Calculated properties

When Ni7Rh2Pd (space group P-1, no. 2) is calculated with r2SCAN, the total magnetic moment per atom is 0.76 μB per atom.

We ran PBEsol on CeAu4ZnGa (space group P4_2/mmc, no. 131) and found that its total magnetic moment per atom is 0.07 μB per atom.

When ZrRhCu (space group P4/nmm, no. 129) is calculated with r2SCAN, the total magnetic moment per atom is 0.00 μB per atom.

When CoNiAs (space group Amm2, no. 38) is calculated with r2SCAN, the total magnetic moment per atom is 0.00 μB per atom.

When YCu4Zn2 (space group I4/mmm, no. 139) is calculated with r2SCAN, the total magnetic moment per atom is 0.00 μB per atom.

We ran HSE06 on Cs2Fe2HfO3(PO4)2 (space group R32) and found that its total magnetic moment per atom is 0.00 μB per atom.

We ran r²SCAN+rVV10 on BaCaPtAl (space group R3m, no. 160) and found that its total magnetic moment per atom is 0.18 μB per atom.

When FePd3 (space group I4/mmm) is calculated with r2SCAN, the total magnetic moment per atom is 1.04 μB per atom. Experimentally, FePd3 (Cu3Au type, Pm-3m) has a saturation moment per atom of 1 μB (approximate value).